Calculated properties

[r²SCAN] quartz-type AlAsO4: magnetic moment = 0.00 μB/formula unit
[PBE] Ni2CoFeB2 (Fmm2): magnetic moment = 2.77 μB/formula unit
[BEEF-vdW] Fe5Co2Ni5 (C2/m) (remark: another spin order may be lower): magnetic moment = 19.35 μB/formula unit
[r²SCAN] BeAl2C2 (I-42d): magnetic moment = 0.00 μB/formula unit